Computed values

Calculations on monoclinic NiSiS2Se [C2/m] with rev-vdW-DF2 yield an average nearest-neighbor distance at the 4-coordinate Ni site of 2.265 Å.